DFT results

Q: What does r2SCAN meta-GGA give for Mn4PN5 (C222)?
A: The density is 4.90 g/cm³, the energy above competing phases is 41 meV/atom, the cohesive energy is 4.63 eV/atom and the states at Fermi level is 0.26 per eV per atom.